DFT results

Within DFT-r2SCAN, K2Na5F (space group P-3m1) is found to have a unit cell volume of 290.7 Å³, a number of atoms in the cell of 8 and a volume per atom of 36.34 Å³.

Within MACE-MPA-0 (machine-learned potential), Ag2PbGeS4 (space group Aem2) is found to have a unit cell volume of 812.3 Å³ and a number of formula units Z of 4.